Computed values

[r2SCAN+rVV10] KYMnSe3 (space group Cmcm): electric field gradient (EFG) Vzz at manganese nuclei = -3.05 ×10²¹ V/m², electric field gradient asymmetry η at the manganese nucleus = 0.06, absolute value of eQV_zz/h at the manganese nucleus = 24.4 MHz, highest ν_NQR(Mn) = 7.30 MHz
[r2SCAN] Ti4V2Ga3C3 (space group C2/c): electric field gradient (EFG) Vzz at vanadium nuclei = 2.21 ×10²¹ V/m², electric field gradient asymmetry η at the vanadium nucleus = 0.33, absolute value of eQV_zz/h at the vanadium nucleus = 2.77 MHz, highest ν_NQR(V) = 0.588 MHz
[r2SCAN] Y3Ru3Ga (space group Cmcm): electric field gradient (EFG) Vzz at gallium nuclei = 12.2 ×10²¹ V/m², electric field gradient asymmetry η at the gallium nucleus = 0.56, absolute value of eQV_zz/h at the gallium nucleus = 50.4 MHz, highest ν_NQR(Ga) = 26.5 MHz
[r2SCAN] ZrPt7 (space group I4/mmm): electric field gradient (EFG) Vzz at zirconium nuclei = -1.83 ×10²¹ V/m², electric field gradient asymmetry η at the zirconium nucleus = 0.00, absolute value of eQV_zz/h at the zirconium nucleus = 7.80 MHz, highest ν_NQR(Zr) = 2.34 MHz
[r2SCAN] Ba3AgAu (space group Pnma): electric field gradient (EFG) Vzz at silver nuclei = -4.12 ×10²¹ V/m², electric field gradient asymmetry η at the silver nucleus = 0.10
[r2SCAN] Pt2ZrSi (space group Cmcm): electric field gradient (EFG) Vzz at zirconium nuclei = -1.75 ×10²¹ V/m², electric field gradient asymmetry η at the zirconium nucleus = 0.92, absolute value of eQV_zz/h at the zirconium nucleus = 7.46 MHz, highest ν_NQR(Zr) = 2.00 MHz, electric field gradient (EFG) Vzz at silicon nuclei = -0.43 ×10²¹ V/m²
[r2SCAN] TmCoSn (space group Pnma): electric field gradient (EFG) Vzz at cobalt nuclei = 4.12 ×10²¹ V/m², electric field gradient asymmetry η at the cobalt nucleus = 0.48, absolute value of eQV_zz/h at the cobalt nucleus = 41.8 MHz, highest ν_NQR(Co) = 8.75 MHz, electric field gradient (EFG) Vzz at tin nuclei = 6.09 ×10²¹ V/m², electric field gradient asymmetry η at the tin nucleus = 0.46
[r2SCAN+U+rVV10] KCaMnBr6 (space group P-31c): electric field gradient (EFG) Vzz at potassium nuclei = -0.20 ×10²¹ V/m², electric field gradient asymmetry η at the potassium nucleus = 0.00, absolute value of eQV_zz/h at the potassium nucleus = 0.296 MHz, highest ν_NQR(K) = 0.148 MHz, electric field gradient (EFG) Vzz at calcium nuclei = 0.68 ×10²¹ V/m², electric field gradient asymmetry η at the calcium nucleus = 0.00